DFT results

DFT (r2SCAN) gives ilmenite-type ZnSiO3 (R-3) a m_h (∥ ab) of 5.0 m0 and a m_h* along c of 2.0 m0.

r2SCAN+rVV10 gives KSbS2 (C2/c) a hole effective mass at 20 degrees from the crystallographic a direction of 0.57 m0, a m*_h,b of 0.79 m0 and a m_h* (20° from c*) of 2.0 m0.

r2SCAN+rVV10 predicts that Sn2SiF8 (C2/m) has a m_h* (19° from c*) of 1.4 m0, a m*_h,b of 5.8 m0 and a hole effective mass at 19 degrees from the crystallographic a direction of 18 m0.

r2SCAN+U gives Li2Cr(AsO4)(CO3) (P2_1/m) a m*_h,b of 2.2 m0.

r2SCAN+rVV10 gives BiAlSCl4 (I-4) a m_h (∥ ab) of 43 m0 and a m_h* along c of 17 m0.

r2SCAN+U+rVV10 predicts that K3Mo2Cl9 (P6_3/m) has a m_h (∥ ab) of 5.3 m0 and a m_h* along c of 22 m0.

r2SCAN+rVV10 gives C4SBr4 (Pc) a m*_h,b of 2.2 m0 and a hole effective mass m_h* at 7° from the (100) normal of 39 m0.

r2SCAN+rVV10 gives C12H10Br2N2Zn (P-1) a [1−1−1] hole mass of 1.6 m0, a hole mass 25° off [111] of 3.1 m0 and a hole mass 10° off [01−1] of 40 m0.